DFT results

formula, symmetry, case, lab value, method, calculated electronic band gap [eV]
calcium difluoride, "Fm-3m, #225", -, "band gap 12.2 eV (fluorite, low temperature)", GW (G0W0@PBE), 10.60
Al1 Ga1 In1 N3, "P3m1, #156", "-2.4% biaxial strain parallel to (0001), zero out-of-plane strain", -, RPBE, 1.01